DFT results

## NbGa3 [I4/mmm]
DFT (PBEsol) results
lowest optical phonon at the zone centre (negative if imaginary): 90.32 cm⁻¹
mean linear thermal expansion coefficient at 300 K: 11.12 10⁻⁶/K
thermal expansion coefficient across the c axis at 300 K: 10.62 10⁻⁶/K
thermal expansion coefficient along the c axis at 300 K: 12.10 10⁻⁶/K
mean Grüneisen parameter at 300 K: 1.811
heat capacity at constant pressure at 300 K: 96.32 J/(mol K)